DFT results

With DFT-HSE06, we obtain for Ag2Ga2GeO6 (C2/m, monoclinic) a volume of the conventional unit cell (22 atoms) of 279.7 Å³ and a volume per atom of 12.71 Å³.
Calculations on Al3Mn (I4/mmm, tetragonal) with DFT-r2SCAN yield a unit cell volume of 114.6 Å³, a number of atoms in the cell of 8 and a volume per atom of 14.33 Å³.